With DFT-r2SCAN, we obtain for UVB4 (space group Cmmm) a cell volume (24 atoms) of 241.2 Å³ and a volume per atom of 10.05 Å³.
With DFT-r2SCAN, we obtain for wurtzite magnesium sulfide a cell volume (4 atoms) of 90.73 Å³.
Calculations on K2MoO2S2 (space group C2/m) with DFT-PBE yield a cell volume (Z = 4) of 699.2 Å³ and a volume per atom of 24.97 Å³.
With DFT-PBEsol, we obtain for monoclinic ordered Ge$_{0.5}$Si$_{0.5}$O$_2$ (space group P2) a cell volume (18 atoms) of 237.0 Å³.
Calculations on rhombohedral NaB$_2$AsO$_6$ (space group R$\bar{3}$) with DFT-r2SCAN yield a cell volume (hexagonal axes) of 291.6 Å³, a number of atoms in the cell of 30 and a volume per atom of 9.720 Å³.
With PBE+D3(BJ), we obtain for c-boron nitride a cell volume (8 atoms) of 47.39 Å³ and a volume per atom of 5.924 Å³.
With DFT-r2SCAN, we obtain for monoclinic GeIrSe (space group P2$_1$/c) a cell volume of 217.6 Å³ and a number of formula units Z of 4.
Calculations on tetragonal Ga$_4$P$_3$As (space group P$\bar{4}$m2) with DFT (LDA) yield a cell volume of 161.7 Å³ and a number of formula units Z of 1.